DFT results

1. cubic Br2 Cl6 Li6 Mg1 (Fm-3m): r2SCAN meta-GGA mean Bader charge (Li) 0.91 e, mean Bader charge (Mg) 1.74 e, mean Bader charge (Br) -0.90 e, mean Bader charge (Cl) -0.90 e
2. monoclinic Pd(NO<sub>3</sub>)<sub>2</sub> (palladium nitrate) (P2<sub>1</sub>/c): r²SCAN+rVV10 mean Bader charge (Pd) 1.06 e, mean Bader charge (N) 0.90 e, mean Bader charge (O) -0.48 e